Simulation summary

Mg2ZrN2 (P-3m1), under uniaxial strain of -1% in the [0001] direction
functional: PET-OMat-S (machine-learned potential)
lowest Γ-point phonon frequency excluding acoustic modes (imaginary reported as negative): 164.9 cm^-1

InGaAlAs3 (Cm)
functional: GFN1-xTB (tight binding)
lowest Γ-point phonon frequency excluding acoustic modes (imaginary reported as negative): 20.50 cm^-1

Bi3AsSe6 (R3m), +2% biaxial strain in (0001), no Poisson relaxation
functional: rVV10
lowest Γ-point phonon frequency excluding acoustic modes (imaginary reported as negative): -42.43 cm^-1

Mg2Cd3ZnS6 (C222)
functional: DFT-PBEsol
lowest Γ-point phonon frequency excluding acoustic modes (imaginary reported as negative): 57.25 cm^-1
direction-averaged optical dielectric constant: 5.428
average κL at 300 K: 8.830 W/m·K
mean phonon thermal conductivity κph at 300 K, excluding phonon-isotope scattering: 9.095 W/m·K
zero-frequency electronic refractive index (directional average): 2.330

cubic diamond (carbon), uniaxial ε_[111] = +2.4%, ε⊥ = 0
functional: DFT (LDA)
lowest Γ-point phonon frequency excluding acoustic modes (imaginary reported as negative): 1246 cm^-1
direction-averaged optical dielectric constant: 5.814
zero-frequency electronic refractive index (directional average): 2.411
extraordinary minus ordinary refractive index: 0.060
expt.: unstrained C (diamond, Fd-3m): electronic permittivity = 5.5, refractive index = 2.417 (visible light); unstrained C (graphite, P63/mmc): size of the birefringence = 0.5 (single crystal)

ordered Cs0.5Rb0.5AuClF2 (Cm)
functional: DFT (r2SCAN)
lowest Γ-point phonon frequency excluding acoustic modes (imaginary reported as negative): 30.92 cm^-1

FeGa2Se4 (I-4)
functional: PET-OMat-S (machine-learned potential)
lowest Γ-point phonon frequency excluding acoustic modes (imaginary reported as negative): 78.19 cm^-1

ordered In0.8Ga0.2As (I-4)
functional: DFT-PBEsol
lowest Γ-point phonon frequency excluding acoustic modes (imaginary reported as negative): 60.12 cm^-1
average κL at 300 K: 14.41 W/m·K
in-plane (⊥ c) lattice thermal conductivity at 300 K: 14.61 W/m·K
κph ∥ c at 300 K: 14.01 W/m·K
mean phonon thermal conductivity κph at 300 K, excluding phonon-isotope scattering: 14.43 W/m·K

NiCu2Sn4 (C2/m), under uniaxial strain of -1% in the [001] direction
functional: PET-OMat-S (machine-learned potential)
lowest Γ-point phonon frequency excluding acoustic modes (imaginary reported as negative): 65.40 cm^-1

chalcopyrite zinc germanium diphosphide, (110) biaxial strain, ε = +0.5%
functional: HSEsol+SOC
lowest Γ-point phonon frequency excluding acoustic modes (imaginary reported as negative): 100.6 cm^-1

CsNaSn2Sb2 (P-3m1)
functional: hybrid DFT (HSE06)
remark: doubtful
lowest Γ-point phonon frequency excluding acoustic modes (imaginary reported as negative): -103.6 cm^-1

ordered Sn0.125Si0.875 (P-4m2)
functional: DFT-PBEsol
lowest Γ-point phonon frequency excluding acoustic modes (imaginary reported as negative): 70.52 cm^-1
average κL at 300 K: 35.85 W/m·K
in-plane (⊥ c) lattice thermal conductivity at 300 K: 42.67 W/m·K
κph ∥ c at 300 K: 22.22 W/m·K
mean phonon thermal conductivity κph at 300 K, excluding phonon-isotope scattering: 38.53 W/m·K